Calculated properties

Task: estimate the r2SCAN+D3(BJ) result for HfSnPtSe$_6$ (R3, No. 146) (-2.4% isotropic strain within the (0001) plane).
Answer: average volume per atom 24.2 Å³/atom

Q: What does r²SCAN give for CaPtGaSn (C2/m, No. 12)?
A: The optical absorption per unit volume of a small spherical particle in water between 400 and 700 nm is 17 μm²/μm³ and the optical absorption per unit volume of a small spherical particle in water between 700 and 1350 nm is 6.8 μm²/μm³.

Q: What does r2SCAN+rVV10 give for Y$_6$InAs$_2$Te$_3$ (C2/m, No. 12)?
A: The centroid of the occupied Te 5p PDOS (E$_F$ = 0) is -4.06 eV.

Task: estimate the r²SCAN result for the (111) facet of L21 Co$_2$CrGa (terminated by half a plane of Co, with Cr beneath).
Answer: electron work function 4.11 eV

Q: What does r²SCAN give for monoclinic strontium chromate?
A: The hull distance is 0.0 meV atom⁻¹, the cohesive energy (E$_{coh}$) is 5.33 eV/atom and the ρ$_{calc}$ is 3.94 g/cm3.
When it is measured, the density is 3.9 g/cm³ (monoclinic, 288 K).

Q: What does Boltzmann equation in PET-MAD, on a structure that the potential relaxed and DFT didn't give for K$_2$SrBeI$_4$Br$_2$ (Cmc2$_1$, No. 36) (temperature: 300)?
A: The Tr(κ$_L$)/3 at 300 K (BTE, ML interatomic potential) is 0.32 W m-1 K-1, the MLIP-BTE lattice thermal conductivity κ$_L$ in the best-conducting direction at 300 K is 0.41 W m-1 K-1, the κ$_L$ along the lowest-κ direction at 300 K (MLIP, BTE) is 0.27 W m-1 K-1, the MLIP-based Boltzmann-transport lattice thermal conductivity anisotropy (highest/lowest direction) at 300 K is 1.52, the direction-averaged LTC in the isotopically pure limit at 300 K (MLP-based phonon BTE) is 0.32 W m-1 K-1 and the phonon ⟨Γ/ω⟩ at 300 K (MLIP, BTE) is 6.06 %.

Q: What does r2SCAN+U give for AgMo3O4(PO4)3 (P-1)?
A: The zz component of the Ag electric-field-gradient tensor in its principal axis system is -5.98 ×10²¹ V/m² and the silver electric field gradient (EFG) asymmetry parameter is 0.94.

Task: estimate the r²SCAN result for Sr$_2$Rh$_4$ZnGa$_3$ (P$\bar{4}$m2, No. 115).
Answer: CIELAB lightness 81, CIE 1976 a* coordinate 0.00, b* 4 and C*$_{ab}$ 4